interface of Ga0.3125Al0.6875N with Al0.75In0.25N, coherently strained to (0001)-oriented GaN
functional: HSE06+SOC
calculated energy gap of Ga0.3125Al0.6875N: 4.447 eV
calculated energy gap of Al0.75In0.25N: 3.569 eV

interface of Al0.75In0.25N with gallium nitride, coherently strained to (0001)-oriented GaN
functional: HSE06+SOC
calculated energy gap of Al0.75In0.25N: 3.569 eV
calculated energy gap of GaN: 3.223 eV

Si0.28125Ge0.71875/Si0.90625Sn0.09375 on Si0.5Ge0.5(001)
functional: HSE06+SOC
calculated energy gap of Si0.28125Ge0.71875: 0.870 eV
calculated energy gap of Si0.90625Sn0.09375: 0.839 eV